Simulation summary

| Crystal | Symmetry | Theory | Unit cell volume (hexagonal axes, Z = 3) [Å³] |
|---|---|---|---|
| KAgBrI | R3m | DFT-PBE | 405.9 |